DFT results

Q: What does r²SCAN give for the (001) surface of BaSrRu2Ge2 (P4mm) (ending in Sr over Ge and, on the other side, ending in Ba over Ge)?
A: The mean surface energy is 0.19 J/m² and the mean tensile surface stress averaged over directions is 0.5 N/m.